Computed values

According to hybrid DFT (HSE06), Cl on O's site in KSnO(PO4) [Pna21] (site 4a at 0.24 0.54 0.68) (remark: further charges may be stable) has a transition level above valence band (+1/-1) of 4.20 eV and a transition level below conduction band (+1/-1) of 0.98 eV.

According to the RPA on the spins' coupling (on r²SCAN+U's orbitals), tetragonal potassium ferrite [No. 122] has a lead of parallel spins by the RPA of -312 meV per magnetic atom and a coupling across one anion by the RPA of -77.9 meV.

At the r²SCAN with HSE06 band edges level, PdTa deposited on a-SiO₂ (remark: a learned potential made the glass; doubtful) shows a hole barrier of 4.862 eV.

According to DFT (r2SCAN), cubic thulium dihydride [No. 225] has a unscreened plasma energy of free electrons of 5.11 eV, a lowest plasmon of 1.82 eV, an interband onset of 2.32 eV, a width of clear window above plasmon of 0.50 eV, a sunlight absorbed by an opaque piece of 44 % and a daylight through a 10 nm film of 86 %.

According to DFT (r2SCAN), chrysoberyl (beryllium aluminum oxide) has a rms displacement at 298 K (Be, a) of 0.069 Å, a rms displacement at 298 K (Be, b) of 0.067 Å, a rms displacement at 298 K (Be, c) of 0.056 Å, a rms displacement at 298 K (Al, a) of 0.053 Å, a rms displacement at 298 K (Al, b) of 0.053 Å and a rms displacement at 298 K (Al, c) of 0.054 Å.

According to r²SCAN+U, tetragonal Ba₂CoSi₂O₇ [No. 113] has a hole mass (in the ab plane) of 11 m_e.

At the DFT (r2SCAN) level, a (022̄1)-oriented rhombohedral Mg₂Co₃Si surface [No. 166] shows a surface energy of 1.85 J/m2.

At the DFT (r2SCAN) level, orthorhombic EuAg₂ [No. 74] shows a plasma frequency of 3.92 eV, a rms Fermi velocity of 5.70 ×10⁵ m/s, a resistivity times mean free path of 19.5 ×10⁻¹⁶ Ω m², a lowest plasma frequency of 3.59 eV, a highest plasma frequency of 4.42 eV and a resistivity times mean free path along best axis of 15.5 ×10⁻¹⁶ Ω m².

According to DFT (r2SCAN), S substituting for O (next to 1 Al) in Ca3Al2O6 [I4/mmm] (1 in 30) (remark: doubtful) has a substitution energy of 3.32 eV.

At the DFT (r2SCAN) level, monoclinic Mg₃Pd₂In₄ [No. 12] shows a calculated band gap of 0.00 eV.

At the r²SCAN+U level, cubic Co₃Rh₄O₁₂ [No. 204] shows a nearest neighbours (Co–O) of 1.84 Å and a nearest neighbours (Rh–O) of 1.98 Å.

At the r²SCAN+rVV10 level, monoclinic K₂LaYTe₄ [No. 10] shows a nearest neighbours (Y–Te) of 3.11 Å, a nearest neighbours (La–Te) of 3.21 Å and a nearest neighbours (K–Te) of 3.46 Å.

According to DD-RSH-CAM, a substitutional Li impurity at the Zn site in cubic ordered Cd₀.₈₇₅Zn₀.₁₂₅Te [No. 216] has a transition level above valence band (0/-1) of 0.08 eV and a transition level below conduction band (0/-1) of 1.93 eV.

At the hybrid DFT (HSE06) level, a vacant Hf site next to a substitutional P impurity at the Si site in tetragonal hafnium orthosilicate [No. 141] (remark: P_Si–v_Hf(-5) may not be converged; P_Si–v_Hf can rearrange into a lower defect) shows a net spin moment (charge -5) of 0 μB.

At the r²SCAN+rVV10 level, Na5CeSe4 [Immm] shows an energy above hull of 55 meV/atom, a cohesive energy of 3.56 eV/atom and a density of 3.41 g/cm³.

According to PET-OMat-S+D3(BJ) (machine-learned potential), monoclinic ordered Cs₀.₂₅Rb₀.₂₅K₀.₅Br [No. 10] (with the lattice vectors of CsRbK₂Cl₄) has a lowest optical phonon at the zone centre (negative if imaginary) of 18.52 cm⁻¹.